Calculated properties

Ta3Mo2Fe [P4/mmm] by EAM (force field) => unit cell volume 95.15 Å³, number of formula units Z 1
BiAlS [Pnma] by PET-OMat-S (machine-learned potential) => unit cell volume (Z = 4) 330.4 Å³
Al6Au12Ba [R-3m] by DFT-r2SCAN => unit cell volume (hexagonal axes, 57 atoms) 1082 Å³
Ir3LuB2 [P6/mmm] by DFT-r2SCAN => unit cell volume (6 atoms) 79.02 Å³, volume per atom 13.17 Å³
SnLi2 [Fm-3m] by optB86b-vdW => unit cell volume (12 atoms) 280.7 Å³
ZnRb2GeTe4 [I-42m] by DFT-r2SCAN => unit cell volume (16 atoms) 555.6 Å³
Pd2Ge [I4/mmm] by MS0 => unit cell volume (Z = 2) 96.47 Å³, volume per atom 16.08 Å³
ScInGaN3 [P21/m] by MACE-MPA-0+D3(BJ) (machine-learned potential) => unit cell volume 133.0 Å³, number of formula units Z 2
AgYTe2 [P-3m1] by MACE-MPA-0 (machine-learned potential) => unit cell volume (Z = 1) 115.9 Å³
MoWNb [P3m1] by SevenNet-l3i5 (machine-learned potential) => unit cell volume 49.99 Å³, number of formula units Z 1
SiSn [I-4m2] by GFN1-xTB (tight binding) => unit cell volume 75.62 Å³, number of formula units Z 2, volume per atom 18.91 Å³
GaNi3Mn2 [P-3m1] by DFT-r2SCAN => unit cell volume 73.02 Å³, number of formula units Z 1, volume per atom 12.17 Å³
NbTiGe [I4/mmm] by DFT-PBEsol => unit cell volume (Z = 4) 198.7 Å³
Li2CaSn2Te4 [R3m] by r²SCANh => unit cell volume (hexagonal axes, Z = 3) 795.4 Å³
In3RhK [Pm-3m] by DFT-r2SCAN => unit cell volume 139.0 Å³, number of atoms in the cell 5
SnCuIn2 [Pm] by DFT-PBEsol => unit cell volume 86.24 Å³, number of formula units Z 1